DFT results

According to r2SCAN, MnTi₂ (I4/mmm, tetragonal) has a volume of the unit cell (Z = 2) of 88.38 Å³ and a volume per atom of 14.73 Å³.

According to PET-OMat-S (machine-learned potential), GaNi₉Sc₂ (P4/mmm, tetragonal) has a unit-cell volume (12 atoms) of 147.1 Å³ and a volume per atom of 12.26 Å³.

According to r²SCAN0, aluminate sodalite WAl₆Ca₄O₁₆ (I-43m, cubic) has a cell volume of 810.5 Å³ and a number of formula units Z of 2.

According to PET-MAD-S 1.6 (machine-learned potential), V2C (P-3m1) has a conventional cell volume (3 atoms) of 32.25 Å³.

At the r2SCAN level, Ni₇Zr₂ (Fmmm, orthorhombic) shows a cell volume of 456.1 Å³ and a number of formula units Z of 4.

At the rSCAN level, magnesium phosphide (Mg₃P₂) (Pn-3m, cubic) shows a unit-cell volume of 214.7 Å³, a number of atoms in the cell of 10 and a volume per atom of 21.47 Å³.

According to PBEsol, NiRu (R-3m, rhombohedral) has a conventional cell volume (hexagonal axes) of 72.16 Å³ and a number of formula units Z of 3.

According to r²SCAN+rVV10, HfRaS₃ (Pm-3m, cubic) has a volume of the conventional unit cell (5 atoms) of 125.2 Å³.

At the AM05 level, TiNaAgO₃ (C2/c, monoclinic) shows a unit-cell volume (Z = 4) of 322.5 Å³.

At the r2SCAN level, MnP-type tungsten phosphide shows a unit cell volume of 116.3 Å³, a number of formula units Z of 4 and a volume per atom of 14.54 Å³.

According to PBEsol, Cd₄SeO₃ (Cm, monoclinic) has a volume of the conventional unit cell (16 atoms) of 276.2 Å³.

According to LDA, NiPd₂RuSi₄ (Pm, monoclinic) has a conventional cell volume (Z = 1) of 106.3 Å³.

At the HSE06 level, Al₂InN₃ (Cmc2₁, orthorhombic) shows a unit cell volume (24 atoms) of 283.2 Å³.

According to r²SCAN+rVV10, PtTaTe₅ (Cmcm, orthorhombic) has a cell volume of 790.2 Å³ and a number of formula units Z of 4.

At the LDA level, ZnRhSr₂ (Amm2, orthorhombic) shows a unit cell volume of 202.1 Å³ and a number of formula units Z of 2.

According to r2SCAN, Sn₃Ru₅Mg₂ (P6₃/mmc, hexagonal) has a unit cell volume (20 atoms) of 326.4 Å³.

At the r2SCAN level, NiBa₅O₂ (C2/m, monoclinic) shows a volume of the conventional unit cell (96 atoms) of 4308 Å³.

According to r2SCAN, Fe₂Ta₃Si (Fd-3m, cubic) has a volume of the conventional unit cell of 1395 Å³ and a number of atoms in the cell of 96.

According to r²SCAN+rVV10, LiIn5Se8 (F-43m) has a volume of the unit cell (Z = 4) of 1438 Å³.

At the PBEsol level, BiCaBaH (P-6m2, hexagonal) shows a unit cell volume (4 atoms) of 113.0 Å³.

According to r2SCAN, HfTi2W (F-43m) has a unit-cell volume of 285.1 Å³ and a number of formula units Z of 4.

At the r2SCAN level, BaSr2Zr3O9 (P-3m1) shows a volume of the unit cell (Z = 1) of 217.5 Å³ and a volume per atom of 14.50 Å³.

At the r²SCAN+rVV10 level, Mg2CdCl6 (P-31m) shows a cell volume V of 205.4 Å³ and a number of formula units Z of 1.

According to PBEsol, trizinc diantimonide (Zn₃Sb₂) (P4₂/nmc, tetragonal) has a unit cell volume of 964.4 Å³, a number of formula units Z of 8 and a volume per atom of 24.11 Å³.